tetragonal Yb<sub>2</sub>CdGe<sub>2</sub> [P4/mbm] by r2SCAN meta-GGA -> plasma frequency ω<sub>p</sub> 2.83 eV, RMS Fermi velocity 3.00 ×10⁵ m/s, resistivity–mean free path product (ρλ) 19.2 ×10⁻¹⁶ Ω m², lowest Drude plasma frequency 2.32 eV, maximum plasma frequency 3.65 eV, resistivity × MFP along the best axis 11.1 ×10⁻¹⁶ Ω m²
monoclinic HgTl<sub>2</sub>PbBr<sub>4</sub> [C2/m], -2.25% (010) biaxial strain, out-of-plane dimension fixed by GGA-PBEsol -> lowest optical phonon frequency at Γ (imaginary shown as negative) 16.22 cm^-1, mean high-frequency relative permittivity 6.849, long-wavelength index of refraction (isotropic average) 2.617
tetragonal PrBi<sub>2</sub>O<sub>4</sub>I [P4/mmm], conduction-band electrons by HSE06 hybrid DFT -> maximum PF/τ at 300 K 2.3 ×10¹⁰ W/(m K² s), maximum PF/τ at 600 K 6.6 ×10¹⁰ W/(m K² s), maximum PF/τ at 900 K 12 ×10¹⁰ W/(m K² s)
tetragonal LaAuZn<sub>2</sub>Ge (100) surface [I4mm], 8.5 Å thin film by HSE06 hybrid DFT -> theoretical band gap E<sub>g</sub> 0.00 eV